Calculated properties

CdS1−xSex (x = 0.25)/InAs1−xPx (x = 0.9375) heterostructure (substrate: InP(110)) by HSE06 + spin-orbit coupling → VBM of CdS0.75Se0.25 relative to InAs0.0625P0.9375 -0.749 eV, calculated bandgap of CdS0.75Se0.25 1.855 eV, calculated bandgap of InAs0.0625P0.9375 1.313 eV